DFT results

r2SCAN+D3(BJ) gives Al2S2IBr [#1] a volume of the conventional unit cell of 170.6 Å³, a number of atoms in the cell of 6 and a volume per atom of 28.43 Å³.
SevenNet-0+D3(BJ) (machine-learned potential) gives GaAl2B3N6 [Cm] a volume of the conventional unit cell (24 atoms) of 197.1 Å³.
HSE06 predicts that TiTl2O3 [#62] has a volume of the conventional unit cell (24 atoms) of 481.0 Å³ and a volume per atom of 20.04 Å³.
r2SCAN+rVV10 gives Eu2NaTe3 [#15] a volume of the conventional unit cell of 796.1 Å³, a number of formula units Z of 4 and a volume per atom of 33.17 Å³.
LDA gives alpha-stannous oxide [#129] a volume of the conventional unit cell (4 atoms) of 66.71 Å³.
r²SCAN gives iron [#139] a volume of the conventional unit cell of 22.79 Å³, a number of atoms in the cell of 2 and a volume per atom of 11.39 Å³.
r2SCAN+rVV10 gives SnGeSe2 [#11] a volume of the conventional unit cell of 198.1 Å³ and a number of formula units Z of 2.
PBEsol predicts that rock-salt YN [Fm-3m] has a volume of the conventional unit cell of 114.5 Å³ and a number of atoms in the cell of 8.
PBEsol predicts that V4TiZrGe4 [#83] has a volume of the conventional unit cell of 149.1 Å³, a number of formula units Z of 1 and a volume per atom of 14.91 Å³.
LDA predicts that HfSeS [P3m1] has a volume of the conventional unit cell of 66.06 Å³ and a number of formula units Z of 1.
r2SCAN+U predicts that CoLaB5O10 [#14] has a volume of the conventional unit cell of 637.8 Å³, a number of atoms in the cell of 68 and a volume per atom of 9.380 Å³.
PET-MAD-S 1.6+D3(BJ) (machine-learned potential) gives C8H6I2N2 [#29] a volume of the conventional unit cell (72 atoms) of 956.4 Å³.
r²SCAN predicts that InHg2CuS4 [#31] has a volume of the conventional unit cell of 375.4 Å³, a number of formula units Z of 2 and a volume per atom of 23.46 Å³.
HSE06 predicts that AgCsFr2F6 [#225] has a volume of the conventional unit cell (40 atoms) of 924.3 Å³.
Stillinger-Weber (force field) predicts that zinc blende cadmium selenide has a volume of the conventional unit cell of 221.4 Å³, a number of atoms in the cell of 8 and a volume per atom of 27.68 Å³.
PBE predicts that MoHf [#65] has a volume of the conventional unit cell (4 atoms) of 73.72 Å³ and a volume per atom of 18.43 Å³.
r2SCAN+U predicts that Cu4VO4 [C2/m] has a volume of the conventional unit cell (Z = 2) of 217.6 Å³.
SevenNet-l3i5 (machine-learned potential) predicts that RuPbO3Se [#38] (remark: doubtful: it relaxed to a cell whose proportions differ from the given one's by over 8%) has a volume of the conventional unit cell (12 atoms) of 198.0 Å³.
rev-vdW-DF2 predicts that PbGe3SSe3 [#6] has a volume of the conventional unit cell of 192.8 Å³ and a number of formula units Z of 1.
CHGNet 0.3.0 (machine-learned potential) gives TaMoN2 [P-6m2] a volume of the conventional unit cell of 84.60 Å³, a number of atoms in the cell of 8 and a volume per atom of 10.58 Å³.
PBEsol predicts that In5P2AsNSb [#8] has a volume of the conventional unit cell of 500.2 Å³, a number of formula units Z of 2 and a volume per atom of 25.01 Å³.
rev-vdW-DF2 gives Mo2S3Se [#6] a volume of the conventional unit cell of 110.6 Å³ and a number of formula units Z of 1.
BLYP predicts that half-Heusler TiNiSn [F-43m] has a volume of the conventional unit cell of 219.6 Å³ and a number of formula units Z of 4.
PBE gives NaVO2 [C2/m] a volume of the conventional unit cell (Z = 2) of 84.72 Å³ and a volume per atom of 10.59 Å³.
PET-OMat-S (machine-learned potential) predicts that YSc4GaN6 [P4mm] has a volume of the conventional unit cell (12 atoms) of 143.8 Å³ and a volume per atom of 11.98 Å³.
r2SCAN+D4 predicts that AuLaSb2 [#129] has a volume of the conventional unit cell of 209.3 Å³, a number of formula units Z of 2 and a volume per atom of 26.16 Å³.
PBE gives alane [#167] a volume of the conventional unit cell (hexagonal axes) of 205.2 Å³, a number of formula units Z of 6 and a volume per atom of 8.551 Å³.
r2SCAN+rVV10 predicts that WVLiO6 [#146] has a volume of the conventional unit cell (hexagonal axes) of 289.7 Å³ and a number of formula units Z of 3.
r2SCAN+rVV10 gives Sn2Cs3Cl7 [#139] a volume of the conventional unit cell (Z = 2) of 851.8 Å³.
PBEsol gives Cd2Mg2S2TeSe [#123] a volume of the conventional unit cell of 172.7 Å³, a number of atoms in the cell of 8 and a volume per atom of 21.58 Å³.
PBEsol predicts that Hg3MgS2Se2 [Cmm2] has a volume of the conventional unit cell of 423.7 Å³ and a number of formula units Z of 2.
PBEsol predicts that HfZrSi2SeS [Imm2] has a volume of the conventional unit cell of 411.5 Å³ and a number of formula units Z of 4.